Calculated properties

formula	symmetry	theory	absorption cross section per unit volume of a small sphere in water from 400 to 700 nm [μm²/μm³]	absorption cross section per unit volume of a small sphere in water from 700 to 1350 nm [μm²/μm³]
orthorhombic Ca5Pd2Au2	Cmce, No. 64	r²SCAN	34	6.6
orthorhombic HoRuSi	Pnma, No. 62	r²SCAN	13	5.7
monoclinic Ca8Pd2Al	C2/m, No. 12	r²SCAN	46	5.7
HfPd6Sb	P4/mmm	r²SCAN	10	3.6
monoclinic Y4CuTe2Se	P2/m, No. 10	r2SCAN+rVV10	17	13
monoclinic ordered CuSe1.5S0.5	Pm, No. 6	r²SCAN	18	18
orthorhombic Sr2Ag2Al	Fdd2, No. 43	r²SCAN	37	4.3
orthorhombic CaPdSn4	Cmmm, No. 65	r²SCAN	18	3.6
rhombohedral Ag3Zn2Ga6	R-3m, No. 166	r²SCAN	5.2	1.7
monoclinic CuAuTe2Se2	P2/c, No. 13	r²SCAN	18	3.7
CaLaPdPt	F-43m	r²SCAN	21	8.0
monoclinic LaNi3Cu9	C2/m, No. 12	r²SCAN	17	4.7
tetragonal ScTi2Rh3	P4/mmm, No. 123	r²SCAN	12	5.9
La2IrPtIn4	Amm2	r²SCAN	14	5.5
tetragonal Ti2NbGe	P4/mmm, No. 123	r²SCAN	13	4.2
TaRuRhGa	I-4m2	r²SCAN	6.7	4.5